Computed values

Nb$_{5}$Ir$_{7}$ (space group Pmm2) was studied in r2SCAN meta-GGA, where its density of states at the Fermi level equals 0.88 per eV per atom.